Within r2SCAN+U, GaV2O4 (space group I41/amd) is found to have a maximum spin polarization of the current over all directions of 76 %, a maximum altermagnetic splitting ΔE_max of 0.87 eV and an average altermagnetic (AM) splitting of opposite-spin bands of 0.096 eV.
TbFe2SiC (space group Cmcm) was studied in r²SCAN, where its maximum spin polarization of the current over all directions equals 0.00 %, its maximum altermagnetic splitting ΔE_max equals 0.00 eV, its average altermagnetic (AM) splitting of opposite-spin bands equals 0.000 eV and its energy of the lowest non-altermagnetic order relative to the lowest altermagnetic order equals -121.8 meV per magnetic atom.